DFT results

CrMoP in P-62m, hexagonal | DFT-r2SCAN | theoretical band gap 0.0 eV
S in Cc | DFT-HSE06 | theoretical least direct gap 3.26 eV | theoretical band gap with spin-orbit coupling 2.91 eV; vs lab value: S (Fddd): band gap = 2.5 eV
TlPuF4 in P4/mmm | r2SCAN+U | energy above hull 32 meV/atom | density 8.15 g/cm³
Cu6AgLa4S10 in P-1, triclinic | DFT-r2SCAN (remark: metallic, and in good metals electrons carry most of the heat) | bulk over shear modulus 2.57 | longitudinal sound speed 4.54 km/s | transverse sound speed 2.30 km/s | mean sound speed 2.58 km/s | Debye temperature 284 K | minimum lattice thermal conductivity 0.70 W/(m K)